Crystal & Space group & Method & Result \\
\hline
trigonal silver aluminium sulfide (AgAlS$_{2}$) & P3m1 & r²SCAN & volume of the unit cell 73.40 Å³; number of formula units Z 1 \\
triclinic NiO$_{3}$V & P-1 & r2SCANh & volume of the unit cell 96.80 Å³; number of formula units Z 2 \\
tetragonal AuBa$_{2}$Pt$_{3}$Sn$_{4}$ & P-4m2 & LDA & volume of the unit cell (Z = 1) 235.2 Å³ \\
tetragonal InMgRh & P4$_{2}$/mmc & r²SCAN & volume of the unit cell (Z = 2) 121.3 Å³ \\
rhombohedral C$_{2}$HfTi & R-3m & LDA & volume of the unit cell (hexagonal axes, 12 atoms) 130.5 Å³ \\
NbSe & P-6m2 & HSE06 & volume of the unit cell 34.81 Å³; number of formula units Z 1; volume per atom 17.40 Å³ \\
orthorhombic phosphorus oxynitride (PON) & Pca2$_{1}$ & r²SCAN & volume of the unit cell (12 atoms) 147.4 Å³ \\
tetragonal BiKNb$_{2}$O$_{6}$ & I-42m & SevenNet-0 (machine-learned potential) & volume of the unit cell (Z = 2) 268.2 Å³; volume per atom 13.41 Å³ \\
rhombohedral LiO$_{2}$Sc & R-3m & HSE06 & volume of the unit cell (hexagonal axes, Z = 3) 150.0 Å³; volume per atom 12.50 Å³ \\
trigonal Al$_{2}$CdLaPt$_{2}$ & P-3m1 & HSE06 & volume of the unit cell 119.6 Å³; number of formula units Z 1 \\
orthorhombic La$_{2}$NiSn$_{3}$ & Pmm2 & PBEsol & volume of the unit cell 156.1 Å³; number of atoms in the cell 6 \\
cubic BeIn$_{5}$O$_{8}$ & F-43m & r²SCAN & volume of the unit cell (Z = 4) 711.8 Å³ \\
Ba$_{2}$FeO$_{6}$W double perovskite & Fm-3m & PBEsol & volume of the unit cell 526.9 Å³; number of atoms in the cell 40 \\
Sc2Re2BC2 & P1 & PBEsol & volume of the unit cell 178.5 Å³; number of atoms in the cell 14 \\
tetragonal In$_{5}$LiSe$_{8}$ & P-42m & r2SCAN+rVV10 & volume of the unit cell (14 atoms) 392.1 Å³ \\
MoSi2-type Ni$_{2}$Ta & - & r²SCAN & volume of the unit cell (6 atoms) 77.28 Å³ \\